Computed values

Ba3P2O8 [R-3m] / DFT (r2SCAN) / net moment 0.00 μB/formula unit
ReGe2 [Pnma] / DFT (r2SCAN) / magnetic moment 0.00 μB per formula unit
Cs2CuMnI6 [I4/mmm] / hybrid DFT (HSE06) / total spin moment 4.0 μB per formula unit
In5Pd4Co [P4/mmm] / MS-B86bl (remark: another spin order may be lower) / total spin moment per formula unit 1.11 μB
Be2Zn3SiP2Se4 [Cm] / DFT (r2SCAN) / M_tot per f.u. 0.00 Bohr magnetons
LiCaAlO6H6 [P1] / r²SCAN+rVV10 / net magnetic moment 0.00 μB/formula unit
TlFeCr2O8 [C2/m] / r²SCAN+U / magnetic moment 0.00 μB per formula unit
RhNi2 [P-3m1] / DFT (PBE) (remark: another spin order may be lower) / magnetic moment 2.17 μB per formula unit
MnNiAgO4 [Imma] / DFT (r2SCAN) (remark: another spin order may be lower) / magnetic moment 4.00 μB/formula unit
Tl2MnSnTe4 [I-42m] / PBEsol+SOC / M_tot per f.u. 0.00 Bohr magnetons
CuGdLi8 [P4mm] / DFT (r2SCAN) / magnetic moment 0.34 μB per formula unit
Pu3BaRb4O12 [R-3] / r²SCAN+U / magnetic moment per formula unit 6.0 μB